Calculated properties

formula	space group	theory	remark	result
CuZr2	I4/mmm	DFT-r2SCAN	-	lattice vibrational entropy at 50 K 14.4 J/(mol K); lattice vibrational entropy at 100 K 43.2 J/(mol K); lattice vibrational entropy at 200 K 86.7 J/(mol K); lattice vibrational entropy at 298 K 114.9 J/(mol K); lattice vibrational entropy at 600 K 166.2 J/(mol K); lattice vibrational entropy at 1000 K 204.0 J/(mol K)
IrV3Zr2	P6_3/mmc	PBEsol+DMFT	-	electronic heat capacity coefficient 13.758 mJ/(mol K²)
Rh4Sr3Ge4	Immm	DFT-r2SCAN	-	energy above the hull (EAH) 50 meV/atom; cohesive energy of the solid 4.63 eV atom⁻¹; electronic DOS g(EF) 0.41 per eV per atom; unrenormalised electronic heat capacity coefficient 10.6 mJ/(mol K²); crystal density 6.95 g/cm^3
In3Ti2Hf4	C2/m	DFT-r2SCAN	-	energy above the hull (EAH) 34 meV/atom; cohesive energy of the solid 4.86 eV atom⁻¹; electronic DOS g(EF) 0.75 per eV per atom; unrenormalised electronic heat capacity coefficient 15.93 mJ/(mol K²); crystal density 10.27 g/cm^3; formation energy E_f calculated with spin–orbit coupling (SOC) -0.192 eV atom⁻¹
Cu2GeTeS2	Imm2	a learned potential, harmonic, on a structure that the potential relaxed and DFT didn't	-	ω_upper/ω_lower of the lowest phonon gap (MLIP, 1 if none) 1.19; zero-point energy from a machine-learned potential 34.3 meV/atom; MLIP vibrational entropy S_vib at 298 K 204.0 J/(mol K)
a-Si0.88Zr0.12O2	-	r²SCAN+rVV10	a learned potential made the glass	vibrational entropy at 300 K 1.80 k_B per atom; zero-point energy 100 meV/atom
Cr3NbC4	Pm-3m	PBEsol+DMFT	-	electronic heat capacity coefficient 39.296 mJ/(mol K²)
Sr2Ir2AlSi	P4mm	DFT-r2SCAN	-	energy above the hull (EAH) 27 meV/atom; cohesive energy of the solid 5.08 eV atom⁻¹; electronic DOS g(EF) 0.45 per eV per atom; unrenormalised electronic heat capacity coefficient 6.42 mJ/(mol K²); crystal density 7.17 g/cm^3; formation energy E_f calculated with spin–orbit coupling (SOC) -0.713 eV atom⁻¹
PtPd2In	P4/mmm	DFT-r2SCAN	-	lowest optical phonon frequency at Γ (imaginary shown as negative) 108.4 1/cm; mean coefficient of linear thermal expansion at T = 300 K 12.28 10⁻⁶/K; Grüneisen parameter at 300 K 2.621; isobaric heat capacity Cp at T = 300 K 101.36 J/(mol K); entropy at 298.15 K 161.60 J/(mol K)
LaSr3	P-6m2	DFT-r2SCAN	-	energy above the hull (EAH) 47 meV/atom; cohesive energy of the solid 2.28 eV atom⁻¹; electronic DOS g(EF) 0.40 per eV per atom; unrenormalised electronic heat capacity coefficient 3.80 mJ/(mol K²); crystal density 3.27 g/cm^3
Al2CuNi3	Cmmm	DFT-r2SCAN	-	energy above the hull (EAH) 62 meV/atom; cohesive energy of the solid 4.60 eV atom⁻¹; electronic DOS g(EF) 0.41 per eV per atom; unrenormalised electronic heat capacity coefficient 5.76 mJ/(mol K²); crystal density 7.09 g/cm^3
NbP2S8	P-4n2	DFT-r2SCAN	-	lattice vibrational entropy at 50 K 31 J/(mol K); lattice vibrational entropy at 100 K 87 J/(mol K); lattice vibrational entropy at 200 K 195 J/(mol K); lattice vibrational entropy at 298 K 279 J/(mol K); lattice vibrational entropy at 600 K 453 J/(mol K); lattice vibrational entropy at 1000 K 588 J/(mol K)
SnCu2P	Pmmn	DFT-r2SCAN	-	energy above the hull (EAH) 110 meV/atom; cohesive energy of the solid 3.59 eV atom⁻¹; electronic DOS g(EF) 0.42 per eV per atom; unrenormalised electronic heat capacity coefficient 3.96 mJ/(mol K²); crystal density 7.05 g/cm^3; formation energy E_f calculated with spin–orbit coupling (SOC) 0.019 eV atom⁻¹
PdTa2Se2S4	C2/m	r²SCAN+rVV10	-	lattice vibrational entropy at 50 K 28.8 J/(mol K); lattice vibrational entropy at 100 K 84.6 J/(mol K); lattice vibrational entropy at 200 K 189.0 J/(mol K); lattice vibrational entropy at 298 K 265.5 J/(mol K); lattice vibrational entropy at 600 K 414.0 J/(mol K); lattice vibrational entropy at 1000 K 526.5 J/(mol K)
Al11Fe4	P-1	DFT-r2SCAN	-	energy above the hull (EAH) 24 meV/atom; cohesive energy of the solid 4.08 eV atom⁻¹; electronic DOS g(EF) 0.19 per eV per atom; unrenormalised electronic heat capacity coefficient 6.8 mJ/(mol K²); crystal density 4.25 g/cm^3
AlLa2Mg	Fm-3m	DFT (LDA)	-	lowest optical phonon frequency at Γ (imaginary shown as negative) 125.2 1/cm; mean coefficient of linear thermal expansion at T = 300 K 11.24 10⁻⁶/K; Grüneisen parameter at 300 K 1.055; isobaric heat capacity Cp at T = 300 K 98.60 J/(mol K); entropy at 298.15 K 159.64 J/(mol K)
Au3In2 with 2/8 substitution of In atoms by Pb	-	DFT-r2SCAN	-	excess volume relative to the pure elements 1.70 %; enthalpy of formation -0.1681 eV/atom; ΔE vs. competing phases 0.0103 eV/atom
Mo5Sc	C2/m	PBEsol+DMFT	-	electronic heat capacity coefficient 10.302 mJ/(mol K²)
Pt4MgCa2Si3	P-4m2	DFT-r2SCAN	-	energy above the hull (EAH) 11 meV/atom; cohesive energy of the solid 5.26 eV atom⁻¹; electronic DOS g(EF) 0.49 per eV per atom; unrenormalised electronic heat capacity coefficient 11.6 mJ/(mol K²); crystal density 8.97 g/cm^3; formation energy E_f calculated with spin–orbit coupling (SOC) -0.980 eV atom⁻¹
NiCr3P4	Cc	PBEsol+DMFT	-	electronic heat capacity coefficient 26.304 mJ/(mol K²)
BiYO4	C2/c	DFT-r2SCAN	-	lattice vibrational entropy at 50 K 9.0 J/(mol K); lattice vibrational entropy at 100 K 33.0 J/(mol K); lattice vibrational entropy at 200 K 84.6 J/(mol K); lattice vibrational entropy at 298 K 127.8 J/(mol K); lattice vibrational entropy at 600 K 219.6 J/(mol K); lattice vibrational entropy at 1000 K 292.8 J/(mol K)
Pd5HfMg4	P4/mmm	DFT-r2SCAN	-	energy above the hull (EAH) 15 meV/atom; cohesive energy of the solid 4.08 eV atom⁻¹; electronic DOS g(EF) 0.45 per eV per atom; unrenormalised electronic heat capacity coefficient 10.7 mJ/(mol K²); crystal density 8.21 g/cm^3; formation energy E_f calculated with spin–orbit coupling (SOC) -0.703 eV atom⁻¹
BaAuGa	P63/mmc	DFT-r2SCAN	-	energy above the hull (EAH) 74 meV/atom; cohesive energy of the solid 3.43 eV atom⁻¹; electronic DOS g(EF) 0.50 per eV per atom; unrenormalised electronic heat capacity coefficient 3.54 mJ/(mol K²); crystal density 7.84 g/cm^3; formation energy E_f calculated with spin–orbit coupling (SOC) -0.677 eV atom⁻¹
SnIrHf	P-62m	DFT-r2SCAN	-	energy above the hull (EAH) 43 meV/atom; cohesive energy of the solid 6.33 eV atom⁻¹; electronic DOS g(EF) 0.17 per eV per atom; unrenormalised electronic heat capacity coefficient 1.20 mJ/(mol K²); crystal density 14.28 g/cm^3; formation energy E_f calculated with spin–orbit coupling (SOC) -0.750 eV atom⁻¹